First-principles data

Calculations on rhombohedral magnesium zirconate (MgZrO₃) (R3̄) with DFT-r2SCAN yield an average QTAIM charge of Mg of 1.77 e, an average QTAIM charge of Zr of 2.61 e and an average QTAIM charge of O of -1.46 e.

With DFT-r2SCAN, we obtain for orthorhombic Al₄NiBa (Pmma) an average QTAIM charge of Ba of 1.12 e, an average QTAIM charge of Ni of -3.92 e and an average QTAIM charge of Al of 0.70 e.

With DFT-r2SCAN, we obtain for monoclinic Zn₃Ta₄Y₂C₃ (C2/c) an average QTAIM charge of Y of 1.68 e, an average QTAIM charge of Ta of 1.29 e, an average QTAIM charge of Zn of -0.83 e and an average QTAIM charge of C of -2.01 e.

Calculations on triclinic Ti₁₁O₁₄ (P1̄) with r2SCAN+U yield an average QTAIM charge of Ti of 1.81 e and an average QTAIM charge of O of -1.42 e.

With r2SCAN+rVV10, we obtain for orthorhombic MnCuFr₂S₄ (Fddd) an average QTAIM charge of Fr of 0.84 e, an average QTAIM charge of Cu of 0.57 e, an average QTAIM charge of Mn of 1.17 e and an average QTAIM charge of S of -0.85 e.

Calculations on MgZr2Co3 (P4/mmm) with DFT-r2SCAN yield an average QTAIM charge of Mg of 1.54 e, an average QTAIM charge of Zr of 1.32 e and an average QTAIM charge of Co of -1.39 e.

With DFT-r2SCAN, we obtain for orthorhombic In₄RhBa (Cmcm) an average QTAIM charge of Ba of 1.15 e, an average QTAIM charge of Rh of -1.05 e and an average QTAIM charge of In of -0.03 e.

With r2SCAN+rVV10, we obtain for monoclinic Ba₆SbAs₂P (P2₁/c) an average QTAIM charge of Ba of 1.27 e, an average QTAIM charge of Sb of -1.87 e, an average QTAIM charge of As of -1.91 e and an average QTAIM charge of P of -1.94 e.

Calculations on tetragonal SnPt₁₂Mn₃ (P4/mmm) with DFT-r2SCAN yield an average QTAIM charge of Mn of 1.13 e, an average QTAIM charge of Pt of -0.39 e and an average QTAIM charge of Sn of 1.24 e.

With DFT-r2SCAN, we obtain for orthorhombic CuPd₄W (Pmmm) an average QTAIM charge of W of 0.97 e, an average QTAIM charge of Pd of -0.30 e and an average QTAIM charge of Cu of 0.24 e.

With r2SCAN+U, we obtain for trigonal NpTlRbBr₆ (P3̄1c) an average QTAIM charge of Rb of 0.87 e, an average QTAIM charge of Tl of 0.75 e, an average QTAIM charge of Np of 2.18 e and an average QTAIM charge of Br of -0.63 e.

Calculations on orthorhombic Ca₂RbIO₆ (Pnnm) with DFT-r2SCAN yield an average QTAIM charge of Rb of 0.85 e, an average QTAIM charge of Ca of 1.63 e, an average QTAIM charge of I of 3.64 e and an average QTAIM charge of O of -1.29 e.